Task: estimate the SevenNet-0 (machine-learned potential) result for ordered AlSb0.6As0.4 (Cm, monoclinic).
Answer: unit cell volume (20 atoms) 544.3 Å³

Q: What does r2SCAN+rVV10 give for perovskite TbVO3 (Pnma, orthorhombic)?
A: The cell volume V (Z = 4) is 223.0 Å³.